Simulation summary

According to r2SCAN meta-GGA, Cr3MnSe8Tl3 (space group R-3m, no. 166) has a sizes of spin moments (with spin-orbit coupling, Mn) of 3.59 μB, a sizes of spin moments (with spin-orbit coupling, Cr) of 2.95 μB and a net spin moment (with spin-orbit coupling) of 12.08 μB per formula unit.
According to r²SCAN+rVV10, C12H8Cu3N14O6 (space group P-1) has a magnetisation of 0.073 T.